Computed values

Crystal, Space group, Functional, Remark, Result, experimental value
non-crystalline Ge35Sb31Se25S9, -, r2SCAN+rVV10, a learned potential made the glass, density ρ 5.095 g/cc; Young's modulus of elasticity 32.789 GPa; mean coordination 3.063; average bond length 2.575 angstrom; energy of formation from the elements -0.033 eV per atom, -
non-crystalline 39.4In2O3-42.5SnO2-11Ga2O3-7.1Al2O3 (mol%), -, r2SCAN+rVV10, a learned potential made the glass, density ρ 6.25 g/cc, -
C6H6NO6PZn, "P21/m, no. 11", r2SCAN+rVV10, -, density ρ 2.23 g/cc, -
Sr3Ti2TaO9, "P-3c1, no. 165", r²SCAN, -, density ρ 6.13 g/cc; decomposition energy (negative if stable) -9 meV/atom; cohesive energy per atom 6.61 eV per atom; density of states at the Fermi energy 0.17 per eV per atom, -
InSiO3, "P-31m, no. 162", r²SCAN, -, density ρ 4.681 g/cc; mean NN distance 1.765 angstrom; a 5.207 angstrom; c-axis length 5.769 angstrom; mean distance between the silicon site and the 3 closest atoms 1.663 angstrom, -
Sc3Hf2TiC4, "P-3m1, no. 164", r²SCAN, -, density ρ 6.55 g/cc; decomposition energy (negative if stable) 10 meV/atom; cohesive energy per atom 6.81 eV per atom; density of states at the Fermi energy 0.37 per eV per atom, -
18R-tin(IV) selenide, -, r2SCAN+rVV10, -, density ρ 5.82 g/cc; decomposition energy (negative if stable) -67 meV/atom; cohesive energy per atom 3.40 eV per atom, "SnSe2 (P-3m1): cohesive energy 3.03 eV per atom (heats of formation); SnSe2 (trigonal, P-3m1): density 6.01 g/cm³"
Sc2HfNb3N6, C2/m, r²SCAN, -, density ρ 7.95 g/cc, -